Calculated properties

Formula; Symmetry; Theory; Remark; Result
Ga6PAs3Sb2; P3m1; r²SCAN; -; "volume of the unit cell (Z = 1) 242.3 Å³; volume per atom 20.19 Å³"
magnesium manganite (MgMn2O4); #141; r2SCAN+U; -; conventional cell volume (Z = 4) 306.0 Å³
boron oxide-II; -; HSE; -; volume of the unit cell (Z = 4) 148.6 Å³
Hf3 O18 Si3 Y4; #8; MACE-MPA-0 (machine-learned potential); -; unit-cell volume (56 atoms) 695.4 Å³
Mg5 Se4 Te1; #119; GGA-PBE; -; volume of the conventional unit cell (20 atoms) 566.5 Å³
Al15 Mo1 O32 Zn8; #166; r2SCANh; -; "volume of the unit cell (hexagonal axes) 1596 Å³; number of formula units Z 3"
Fe5CoGa2; Pbam; r²SCAN; -; "unit cell volume 193.1 Å³; number of formula units Z 2"
Mo3 N4 Ru3; #99; GGA-PBEsol; -; "unit-cell volume 109.9 Å³; number of formula units Z 1; volume per atom 10.99 Å³"
Al2 As4 Ga3 Sb1; #44; WC; -; "cell volume V 488.2 Å³; number of formula units Z 2"
lead tetraborate (PbB4O7); #31; HSE; -; "conventional cell volume (Z = 2) 205.4 Å³; volume per atom 8.560 Å³"
Ag1 F6 Rb1 Ru1; #149; r²SCAN; -; unit-cell volume (9 atoms) 172.1 Å³
Ge1 Ru4 Si3 Sr2; #38; GGA-PBEsol; doubtful: it relaxed to a cell whose proportions differ from the given one's by over 8%; "conventional cell volume 359.6 Å³; number of formula units Z 2"